{"formula": "LaSc3O6", "sg": "P3m1", "xc": "DFT (PBEsol)", "unit cell volume [Å³]": 121.2, "number of formula units Z": 1}
{"formula": "In4AlAsSb4", "sg": "R3m", "xc": "SOGGA", "cell volume V (hexagonal axes, 30 atoms) [Å³]": 956.6, "volume per atom [Å³]": 31.89}